r²SCAN gives the Hf-Ni-Pt compound Hf4NiPt (space group I422, #97) a shear modulus of 21.1 GPa, a Young's modulus of 60.5 GPa, a Poisson ratio of 0.43, a density of 14.3 g/cm³, a hydrostatic bulk modulus of 150 GPa and a universal anisotropy index of 3.2.
r2SCAN+rVV10 predicts that NiCoTe4 (space group P2/m) has a shear modulus of 22.9 GPa, a Young's modulus of 59.6 GPa, a Poisson ratio of 0.30, a density of 7.67 g/cm³, a hydrostatic bulk modulus of 41.4 GPa and a universal anisotropy index of 2.6.